Computed values

Compound  Space group  Functional  Result  lab value
SrCd3Br8 (strontium cadmium bromide)  R-3m  HSE06  theoretical min. direct gap 3.98 eV; bandgap calculated with spin–orbit coupling (SOC) 3.82 eV; theoretical direct gap Eg,dir with spin-orbit coupling included 3.82 eV  -
Li3La6ZnIn3Se16  R3c  r²SCANh  theoretical min. direct gap 3.02 eV; crystallographic density Dx 5.48 g cm⁻³; signed distance to the hull of all other phases (positive above) 47 meV/atom  -
BaLuCuSe2S  Cmcm  HSE06  theoretical min. direct gap 2.18 eV; bandgap calculated with spin–orbit coupling (SOC) 1.79 eV  -
Nb2VO6 (niobium vanadium oxide)  P42/mnm  HSE06  theoretical min. direct gap 0.88 eV  -
CeUH2Cl4  P-6m2  HSE06  theoretical min. direct gap 2.55 eV  -
pyrochlore La2Sn2O7  -  HSE06  theoretical min. direct gap 4.40 eV; bandgap calculated with spin–orbit coupling (SOC) 4.39 eV  optical gap = 3.93 eV (cubic, hydrothermal powder, 13 nm crystallites, from absorption edge, UV-vis diffuse reflectance), band gap = 4.3 eV (pyrochlore)
La2HfO5 (lanthanum hafnium oxide)  Pnma  HSE06  theoretical min. direct gap 5.29 eV; bandgap calculated with spin–orbit coupling (SOC) 5.28 eV; theoretical direct gap Eg,dir with spin-orbit coupling included 5.28 eV  -
Ni7O8  Cmmm  r²SCAN+U  theoretical min. direct gap 1.06 eV  -
C12H16O4  P-1  r²SCAN+rVV10  theoretical min. direct gap 4.09 eV  -
TiFeRhAl  F-43m  HSE06  theoretical min. direct gap 1.29 eV; bandgap calculated with spin–orbit coupling (SOC) 1.28 eV  -
NaMnZr2F11  C2/m  r²SCAN+U  theoretical min. direct gap 4.37 eV  -
C6H10Br2HgN2S4  P-1  HSE06  theoretical min. direct gap 3.99 eV; bandgap calculated with spin–orbit coupling (SOC) 3.95 eV; theoretical direct gap Eg,dir with spin-orbit coupling included 3.97 eV  -